Q: What does r2SCAN meta-GGA give for Ba5AcZn2Ta4O18 in P2/m, No. 10?
A: The net moment is 0.00 μB per atom.

Task: estimate the r²SCAN with HSE06 band edges result for O vacancy in MgZnO2 in Pmc21 (site 2a at 0 0.16 0.62, in the growth that favours it most) (remark: further charges may be stable).
Answer: formation energy with Fermi level in mid gap 1.17 eV

Q: What does r2SCAN meta-GGA give for Sr2InSi2 in Cmmm, No. 65?
A: The energy of formation is -0.48 eV per atom.

Q: What does r2SCAN meta-GGA give for La2PdZn5 in Cmcm?
A: The electrons per atom (filled shells, Zn 3d) is 10 and the band centre from the Fermi level (filled shells, Zn 3d) is -7.35 eV.

Q: What does r2SCAN meta-GGA give for ScHfPt4Si2 in Amm2, No. 38?
A: The shear modulus is 87.0 GPa, the Young's modulus is 229 GPa, the Poisson ratio is 0.32, the density is 13.9 g/cm³, the hydrostatic bulk modulus is 205 GPa and the universal anisotropy index is 0.37.

Task: estimate the r2SCAN meta-GGA result for Ca2PtO4 in Pbam, No. 55 (at T = 300 K).
Answer: median speed (heat carriers along the best direction) 2.9 km/s and median lifetime (heat carriers along the best direction) 10 ps

Task: estimate the r2SCAN meta-GGA result for Ba8NiAu2 in C2/m, No. 12.
Answer: energy of formation -0.28 eV per atom

Q: What does r2SCAN meta-GGA give for ZrNi3As2 in C2/m?
A: The states at the Fermi level per eV per atom of its element (Zr 4d) is 0.77, the states at the Fermi level per eV per atom of its element (Ni 3d) is 0.55, the states at the Fermi level per eV per atom of its element (As 4s) is 0.022 and the states at the Fermi level per eV per atom of its element (As 4p) is 0.19.

Task: estimate the r²SCAN+rVV10 result for a neutral Sb vacancy in Ba3SbBO3 in P63/mmc (Sb-rich).
Answer: defect formation energy 4.53 eV

Task: estimate the r2SCAN meta-GGA result for Au2P7 in C2/m, No. 12.
Answer: elastic constant (C11) 137 GPa, elastic constant (C12) 39.5 GPa, elastic constant (C13) 50.9 GPa, elastic constant (C22) 119 GPa, elastic constant (C23) 24.6 GPa and elastic constant (C33) 161 GPa

Q: What does r2SCAN meta-GGA give for Ba2YCu5S6 in C2/m?
A: The rms displacement along one axis at 0 K (Ba) is 0.040 Å, the rms displacement along one axis at 0 K (Y) is 0.039 Å, the rms displacement along one axis at 0 K (Cu) is 0.053 Å and the rms displacement along one axis at 0 K (S) is 0.052 Å.

Q: What does G₀W₀@r²SCAN, plus r²SCAN's shift by spin-orbit coupling give for Y3Sc2Al3O12 in Ia-3d, No. 230 (structure from r2SCAN relaxation)?
A: The computed band gap is 7.04 eV.
Experimentally, it has a band gap of 6.0 eV (garnet, 298 K).

Task: estimate the r²SCAN+rVV10 result for Tl2Pb3USe6 in C2/m, No. 12.
Answer: electrons per atom (filled shells, U 6d) 2.3, electrons per atom (filled shells, U 5f) 2.9, band centre from the valence band top (filled shells, U 5f) -0.52 eV, electrons per atom (filled shells, Se 4p) 4.5 and band centre from the valence band top (filled shells, Se 4p) -2.29 eV

Q: What does r²SCAN and r²SCAN+rVV10 give for Bi2In4S9 in P2_1/m, No. 11?
A: The highest polar longitudinal frequency is 365 cm-1.

Q: What does r²SCAN with HSE06 band edges give for C on N's site in La3ONS2 in C2/m?
A: The emission width at 300 K (hole capture at charge -1) is 0.44 eV.

Q: What does r2SCAN meta-GGA give for ScSbO4 in P2_1/c, No. 14 (at T = 600 K)?
A: The lattice thermal conductivity is 9.8 W/(m K), the isotopically pure lattice thermal conductivity is 9.8 W/(m K), the lattice thermal conductivity in 100 nm grains is 7.0 W/(m K), the lattice thermal diffusivity is 3.1 mm²/s, the isochoric heat capacity is 3.21 MJ/(m³ K) and the heat capacity weighted anharmonic linewidth percent of frequency is 2.5.